CsTlSe (C2/m) | r²SCAN+rVV10 | calculated density: 6.23 g/cc | E_hull (compound itself excluded from the hull): -70 meV/atom | E_coh: 2.89 eV per atom
K8Ni2Mo3O16 (C2) | r²SCAN+U | calculated density: 2.89 g/cc